Simulation summary

HSE06 run on α-Al2O3, Ga on the Al site adjacent to Cl on the O site finished: metastable (+/0) defect level above the top of the valence band = 6.81 eV, metastable (+/0) defect level below the bottom of the conduction band = 1.30 eV, metastable (0/-) defect level above the top of the valence band = 6.42 eV, metastable (0/-) defect level below the bottom of the conduction band = 1.69 eV
HSE06 run on zinc-blende InP, N on the P site adjacent to Be on the In site finished: metastable (2+/+) defect level above the top of the valence band = 0.74 eV, metastable (2+/+) defect level below the bottom of the conduction band = 0.61 eV
HSE06 run on monoclinic ZrO2 (P21/c), Ca on Zr's site next to Sc on Zr's site (remark: the host may rearrange around Ca_Zr–Sc_Zr(-1)) finished: metastable (-/2-) defect level above the top of the valence band = 1.94 eV, metastable (-/2-) defect level below the bottom of the conduction band = 3.27 eV